Computed values

DFT-HSE06 predicts that alpha-iron(III) oxide in R-3c has an average altermagnetic spin splitting (HSE06) of 0.090 eV.

a test of r2SCAN's magnetic order (no splitting calculated) gives Cu3O4 in P21/c an average altermagnetic spin splitting (HSE06) of 0.000 eV.